Simulation summary

compound & space group & functional & remark & result \\
\hline
Ti2ScLuO7 & C2 & DFT-r2SCAN & - & cell volume 299.3 Å³; number of formula units Z 2 \\
CuLa3GeSe7 & P63 & r2SCAN+D4 & - & unit cell volume 615.1 Å³; number of atoms in the cell 24 \\
TiLaO2Se & P4/mmm & PET-OMAD-S (machine-learned potential) & - & cell volume (5 atoms) 81.11 Å³; volume per atom 16.22 Å³ \\
NbLi2KO4 & Ama2 & DFT-r2SCAN & - & conventional cell volume 453.1 Å³; number of atoms in the cell 32 \\
Cd3CaSi & P4/nmm & PET-MAD-S 1.6 (machine-learned potential) & - & conventional cell volume 228.5 Å³; number of atoms in the cell 10 \\
MoTe2F & R-3m & DFT-r2SCAN & doubtful: a missing or small moment may come from starting with too little spin, or none & cell volume V (hexagonal axes, 12 atoms) 278.5 Å³ \\
Ti4O3N2 & Pmmn & DFT-r2SCAN & - & unit cell volume (18 atoms) 181.3 Å³ \\
Ni2TiSc & Fm-3m & DFT-r2SCAN & - & volume of the conventional unit cell (16 atoms) 230.9 Å³ \\
In3NPAs & Imm2 & PET-OMAD-S (machine-learned potential) & - & unit cell volume 269.9 Å³; number of formula units Z 2 \\
VBr2·2H2O & C2/m & r2SCAN+U+rVV10 & - & cell volume V 250.9 Å³; number of formula units Z 2 \\
B1 ZrN & - & DFT-PBE & - & volume of the conventional unit cell 96.95 Å³; number of formula units Z 4 \\
MoSnIn2O8 & Cmmm & DFT-r2SCAN & - & volume of the conventional unit cell (Z = 2) 296.9 Å³ \\
HP-Bi2O3 & P31c & DFT-PBEsol & - & unit cell volume (Z = 4) 307.9 Å³ \\
InAg2Ca3 & Cmmm & DFT-r2SCAN & - & unit cell volume 313.3 Å³; number of atoms in the cell 12 \\
Ba5V5O14 & P1 & r2SCAN+U & - & volume of the conventional unit cell (Z = 2) 678.2 Å³ \\
hcp Re & P63/mmc & AM05 & - & cell volume (2 atoms) 28.90 Å³; volume per atom 14.45 Å³ \\
Pt4La2Mg3Ca & C222 & MACE-MPA-0 (machine-learned potential) & - & cell volume 450.3 Å³; number of atoms in the cell 20 \\
Ti2VSi3 & Amm2 & DFT-r2SCAN & - & unit cell volume (Z = 2) 166.6 Å³ \\
Zr2HfGeO8 & I-4 & PET-OMAD-S (machine-learned potential) & - & unit cell volume 258.9 Å³; number of formula units Z 2 \\
AlTh3C & Pm-3m & DFT-r2SCAN & - & unit-cell volume (Z = 1) 128.8 Å³ \\
AlLuC & Cmcm & DFT-PBEsol & - & cell volume 179.8 Å³; number of atoms in the cell 12; volume per atom 14.98 Å³ \\
NiCu5Se8 & F-43m & DFT-PBEsol & - & volume of the conventional unit cell (Z = 4) 1029 Å³ \\
Al9CuMo2 & P312 & AM05 & - & volume of the unit cell 177.9 Å³; number of atoms in the cell 12; volume per atom 14.83 Å³ \\
CoRaF6 & C2/m & r2SCAN+U & - & unit cell volume 229.6 Å³; number of formula units Z 2 \\
BaPdIn4 & Cmcm & DFT-r2SCAN & - & unit-cell volume (Z = 4) 625.2 Å³; volume per atom 26.05 Å³ \\
Zr2Ag4Se3S3 & Cm & DFT-PBEsol & - & conventional cell volume 521.8 Å³; number of atoms in the cell 24 \\
CrSiO3 & Pmma & r2SCAN+U & - & unit cell volume 124.1 Å³; number of atoms in the cell 10 \\
Co3Fe & Pm-3m & MACE-MPA-0 (machine-learned potential) & - & unit-cell volume (4 atoms) 45.23 Å³ \\
YNb3N4 & R-3m & DFT-r2SCAN & - & unit-cell volume (hexagonal axes) 275.0 Å³; number of formula units Z 3 \\
Zn2CdSTe2 & Imm2 & DFT-r2SCAN & - & cell volume V (Z = 2) 328.5 Å³; volume per atom 27.38 Å³ \\
AgCuP2Se2 & Pmc21 & DFT-r2SCAN & - & conventional cell volume 252.5 Å³; number of formula units Z 2; volume per atom 21.04 Å³ \\
Hf3C2N & P-3m1 & r2SCAN+D3(BJ)-ATM & - & unit-cell volume (Z = 1) 72.91 Å³ \\